First-principles data

At the r²SCAN level, rhombohedral EuHf(BO₃)₂ in R3̄ shows an electron density of states mass of 1.9 m_e, an effective density of conduction states at 300 K of 6.4e+19 per cm³, a distance to the next conduction band of its spin of 0.37 eV, a distance to the conduction bottom of the other spin of 0.05 eV and a distance to the next valence band of its spin of 0.00 eV.
At the r2SCAN+rVV10 level, monoclinic HfZrO₄(001) on top of fcc Cu(100) (remark: carriers leaked into the film; this method missed its lab check) shows an electronic permittivity of the film along the normal of 4.79.
According to r²SCAN, the (102) surface of LaSiP3 in P21/c (ending in La over P) has a tensile surface stress averaged over directions of 1.4 N/m.
According to r²SCAN, a trigonal MnCoGa(0001) slab in P3̄m1 has a work function of 3.67 eV.
At the r²SCAN level, tetragonal ScZr₁₂Zn₃ in P4/mmm shows an absorption of a small sphere in water (400 to 700 nm) of 15 μm²/μm³ and an absorption of a small sphere in water (700 to 1350 nm) of 3.8 μm²/μm³.
According to r²SCAN, rhombohedral NaBiF₆ in R3̄ has a mean Bader basin volume (Na) of 8.2 Å³, a mean Bader basin volume (Bi) of 11.6 Å³ and a mean Bader basin volume (F) of 17.3 Å³.
At the r²SCAN level, tetragonal Ti₄Ir₅Ga in P4/mmm shows a reflectance (450 nm) of 54 %, a reflectance (550 nm) of 56 %, a reflectance (633 nm) of 53 % and a reflectance (650 nm) of 52 %.
At the r²SCAN level, an aluminum interstitial in Hf₃AlC₂ MAX phase shows a binding energy of one added Al atom of 0.30 eV, a voltage for one added Al atom of 0.10 V, a volume that one added Al atom takes up of 6.9 Å³ and a change of the cell's net moment with one Al atom added of 0.00 μB.